At the r2SCAN level, MnCo₄Al₅ (space group P4/mmm) shows a mean Bader charge (Mn) of -0.78 e, a mean Bader charge (Co) of -2.09 e and a mean Bader charge (Al) of 1.83 e.
At the HSE06 level, the LiBa₂ReN₄(101̄) surface (space group P2₁/m) (outermost layer Ba, subsurface Li, from the bulk band edges) shows a surface electron affinity of 0.4 eV.
According to r2SCAN, orthorhombic calcium silicon nitride has a static dielectric constant of 15.
At the HSE06 level, NaTiNbSe₄ (space group Cm) shows a computed least direct gap of 0.36 eV.